Simulation summary

r2SCAN run on BaAlSi [Pnma, orthorhombic] finished: unit cell volume (12 atoms) = 331.9 Å³